DFT results

## HfNCl (hafnium nitride chloride) (R-3m, no. 166)
r2SCAN+rVV10+SOC results
remark: doubtful: it relaxed to a cell whose proportions differ from the given one's by over 8%
unit cell volume (hexagonal axes, 18 atoms): 304.8 Å³

## Ba3Ti2Os2O12 (Pn-3m)
r2SCAN results
unit cell volume: 495.1 Å³
number of atoms in the cell: 38

## As1 P2 Se1 Y4 (P2/m, no. 10)
r2SCAN results
volume of the unit cell (Z = 1): 188.5 Å³

## Co3 Ru1 Si4 (R3, no. 146)
LDA results
conventional cell volume (hexagonal axes, 24 atoms): 265.2 Å³

## In1 Mg1 Sc1 Y1 (F-43m, no. 216)
r2SCAN results
cell volume V (16 atoms): 391.0 Å³

## Nb5 S6 Ta1 (P-31m, no. 162)
HSE06 results
unit cell volume (12 atoms): 182.6 Å³

## In3 Sb2 (P-3m1, no. 164)
HSE03 results
conventional cell volume (Z = 1): 154.9 Å³

## Ag2 I4 Se1 (I4/m, no. 87)
r2SCAN results
volume of the conventional unit cell: 500.1 Å³
number of atoms in the cell: 14
volume per atom: 35.72 Å³